Simulation summary

Calculations on YGaO2Se [P4mm] with QSGW yield a computed E_g^dir of 3.479 eV.
With r2SCAN meta-GGA, we obtain for AgCu2PSe4 [I-42m] a silver phonon band centre of 72 cm^-1, a copper phonon band centre of 114 cm^-1, a phosphorus phonon band centre of 326 cm^-1 and a selenium phonon band centre of 150 cm^-1.
Calculations on the (101̄1) facet of hexagonal K₃Mo₂Br₉ [P6₃/m] (top layer Br, then K) with r2SCAN+U+rVV10 yield a magnetic moment within the atomic spheres of the uppermost Mo atoms of 2.22 Bohr magnetons.
With HSE06 hybrid DFT, we obtain for monoclinic Zn₂Al₂Se₅ [C2] a computed VBM–CBM gap of 2.95 eV.